Fe$_4$Ni$_7$Pt (P-1) was studied in r2SCAN, where its energy above hull equals 75 meV/atom, its cohesive energy equals 4.84 eV/atom, its states at Fermi level equals 0.73 per eV per atom, its unenhanced Sommerfeld coefficient equals 20.8 mJ/(mol K²), its density equals 10 g/cm³ and its formation energy with spin-orbit coupling equals -0.093 eV/atom.
ScIrCoGe (F-43m) (under 5 GPa) was studied in PBEsol+DMFT, where its electronic heat capacity coefficient γ equals 30.156 mJ/(mol K²).
Within r2SCAN, Y$_3$Cu$_3$Sb$_4$ (I-43d) is found to have a vibrational entropy (50 K) of 42 J/(mol K), a vibrational entropy (100 K) of 139 J/(mol K), a vibrational entropy (200 K) of 285 J/(mol K), a vibrational entropy (298 K) of 379 J/(mol K), a vibrational entropy (600 K) of 550 J/(mol K) and a vibrational entropy (1000 K) of 677 J/(mol K).
Te$_2$SO$_7$ (Pmn2$_1$) was studied in r2SCAN+rVV10, where its isochoric heat capacity (50 K) equals 39 J/(mol K), its isochoric heat capacity (100 K) equals 85 J/(mol K), its isochoric heat capacity (200 K) equals 141 J/(mol K), its isochoric heat capacity (298 K) equals 175 J/(mol K), its isochoric heat capacity (600 K) equals 222 J/(mol K) and its isochoric heat capacity (1000 K) equals 238 J/(mol K).
Within harmonic phonons (r2SCAN+U, with PBEsol+U's Born charges), Fe$_2$O$_3$ (C2/m) (element: Fe) is found to have a ratio of the lowest phonon gap's upper edge to its lower (1 if there is no gap) by r2SCAN+U of 1, a zero-point energy by r2SCAN+U of 68.1 meV per atom, a vibrational entropy at 298 K by r2SCAN+U of 87.0 J/(mol K), a harmonic heat capacity at 298 K by r2SCAN+U of 95.0 J/(mol K), a mean frequency of Fe's vibrations by r2SCAN+U of 255 cm⁻¹ and a mean force constant of Fe by r2SCAN+U of 270 N/m. Experimentally, Fe2O3 (R-3c) has a heat capacity of 104.6 J/(mol K) (298 K). Experimentally, Fe2O3 (α, R-3c) has a standard entropy of 87.4 J/(mol K) (298 K).
Within r2SCAN, La$_2$Ir$_3$Ga$_5$ (Ibam) is found to have an energy above hull of 0.0 meV/atom, a cohesive energy of 5.17 eV/atom, a states at Fermi level of 0.45 per eV per atom, an unenhanced Sommerfeld coefficient of 10.7 mJ/(mol K²), a density of 10.54 g/cm³ and a formation energy with spin-orbit coupling of -0.823 eV/atom.
LuCu2O4 (I41/a) (-2% uniaxial strain along [001]) was studied in PBEsol+DMFT, where its electronic heat capacity coefficient γ equals 21.924 mJ/(mol K²).
Within r2SCAN, ilmenite-type MgSnO3 (R-3) is found to have a mean linear thermal expansion coefficient at 300 K of 7.142 10⁻⁶/K, a mean Grüneisen parameter at 300 K of 1.257, a heat capacity at constant pressure at 300 K of 93.55 J/(mol K) and an entropy at 298.15 K of 79.85 J/(mol K).
CrMnBr₆ (C2/m, no. 12) was studied in r2SCAN+U+rVV10, where its energy above hull equals 85 meV/atom, its states at Fermi level equals 0.51 per eV per atom, its unenhanced Sommerfeld coefficient equals 9.68 mJ/(mol K²) and its density equals 4.34 g/cm³.
MoSi2-type Cr$_2$Al (uniaxial [100] strain of -2%) was studied in PBEsol+DMFT, where its electronic heat capacity coefficient γ equals 9.318 mJ/(mol K²).
Fe$_5$Ni$_6$Zn (Immm) was studied in r2SCAN, where its energy above hull equals 25 meV/atom, its cohesive energy equals 4.50 eV/atom, its states at Fermi level equals 0.57 per eV per atom, its unenhanced Sommerfeld coefficient equals 16.2 mJ/(mol K²) and its density equals 8.54 g/cm³.
Within r2SCAN+rVV10, Sr2InBiP (P21/m) is found to have an energy above hull of 110 meV/atom, a cohesive energy of 3.41 eV/atom, a states at Fermi level of 0.41 per eV per atom, an unenhanced Sommerfeld coefficient of 4.85 mJ/(mol K²), a density of 5.27 g/cm³ and a formation energy with spin-orbit coupling of -0.879 eV/atom.
Within r2SCAN, harmonic, MgZr$_3$C$_2$ (P6$_3$/mmc) (element: Zr) is found to have a ratio of the lowest phonon gap's upper edge to its lower (1 if there is no gap) by r2SCAN of 1.7, a zero-point energy by r2SCAN of 56.8 meV per atom, a vibrational entropy at 298 K by r2SCAN of 132.0 J/(mol K), a mean frequency of Zr's vibrations by r2SCAN of 200 cm⁻¹, a mean force constant of Zr by r2SCAN of 239 N/m and a root-mean-square displacement of Zr along one axis at 0 K by r2SCAN of 0.0324 Å.
Within r2SCAN, HfZr$_8$Co$_2$ (P-1) is found to have an energy above hull of 110 meV/atom, a cohesive energy of 5.60 eV/atom, a states at Fermi level of 0.93 per eV per atom, an unenhanced Sommerfeld coefficient of 24.0 mJ/(mol K²), a density of 7.43 g/cm³ and a formation energy with spin-orbit coupling of -0.026 eV/atom.
Ta3Fe (P21/m) was studied in r2SCAN, where its energy above hull equals 111 meV/atom, its cohesive energy equals 7.08 eV/atom, its states at Fermi level equals 0.60 per eV per atom, its unenhanced Sommerfeld coefficient equals 5.64 mJ/(mol K²), its density equals 15.14 g/cm³ and its formation energy with spin-orbit coupling equals 0.046 eV/atom.
Within PBEsol+DMFT, Co$_4$Pd$_8$Ni$_3$Pt (R3m) is found to have an electronic heat capacity coefficient γ of 337.8 mJ/(mol K²).
Within r2SCAN, Sc$_2$MgGa$_2$ (P4/mbm) is found to have an isochoric heat capacity (50 K) of 29.5 J/(mol K), an isochoric heat capacity (100 K) of 76.5 J/(mol K), an isochoric heat capacity (200 K) of 109.0 J/(mol K), an isochoric heat capacity (298 K) of 117.0 J/(mol K), an isochoric heat capacity (600 K) of 123.0 J/(mol K) and an isochoric heat capacity (1000 K) of 124.0 J/(mol K).
Within r2SCAN, Sr$_2$ScGaS$_5$ (Cmc2$_1$) is found to have an isochoric heat capacity (50 K) of 54.0 J/(mol K), an isochoric heat capacity (100 K) of 125.1 J/(mol K), an isochoric heat capacity (200 K) of 187.2 J/(mol K), an isochoric heat capacity (298 K) of 206.1 J/(mol K), an isochoric heat capacity (600 K) of 219.6 J/(mol K) and an isochoric heat capacity (1000 K) of 222.3 J/(mol K).
Cu$_3$ScO$_6$ (Cmmm) was studied in r2SCAN, where its isochoric heat capacity (50 K) equals 18 J/(mol K), its isochoric heat capacity (100 K) equals 64 J/(mol K), its isochoric heat capacity (200 K) equals 145 J/(mol K), its isochoric heat capacity (298 K) equals 188 J/(mol K), its isochoric heat capacity (600 K) equals 231 J/(mol K) and its isochoric heat capacity (1000 K) equals 242 J/(mol K).
Y2Al2Ge3 (C2/m) was studied in r2SCAN, where its energy above hull equals 16 meV/atom, its cohesive energy equals 4.49 eV/atom, its states at Fermi level equals 0.55 per eV per atom, its unenhanced Sommerfeld coefficient equals 9.03 mJ/(mol K²) and its density equals 5.01 g/cm³.
Within r2SCAN+rVV10, Ag2GeTe4 (I-42m) is found to have an energy above hull of 96 meV/atom, a cohesive energy of 2.88 eV/atom, a states at Fermi level of 0.77 per eV per atom, an unenhanced Sommerfeld coefficient of 12.74 mJ/(mol K²), a density of 6.27 g/cm³ and a formation energy with spin-orbit coupling of 0.034 eV/atom.
Zr$_4$CuGa (P4/mcc) was studied in r2SCAN, where its energy above hull equals 30 meV/atom, its cohesive energy equals 5.21 eV/atom, its states at Fermi level equals 0.98 per eV per atom, its unenhanced Sommerfeld coefficient equals 13.86 mJ/(mol K²) and its density equals 6.96 g/cm³.
Within r2SCAN, LaNiGa2 (Cmcm) is found to have an energy above hull of 27 meV/atom, a cohesive energy of 4.21 eV/atom, a states at Fermi level of 0.50 per eV per atom, an unenhanced Sommerfeld coefficient of 4.68 mJ/(mol K²) and a density of 7.26 g/cm³.
Ca$_2$V$_3$O$_8$ (C2/m) was studied in r2SCAN+U, where its vibrational entropy (50 K) equals 9 J/(mol K), its vibrational entropy (100 K) equals 44 J/(mol K), its vibrational entropy (200 K) equals 139 J/(mol K), its vibrational entropy (298 K) equals 225 J/(mol K), its vibrational entropy (600 K) equals 417 J/(mol K) and its vibrational entropy (1000 K) equals 575 J/(mol K).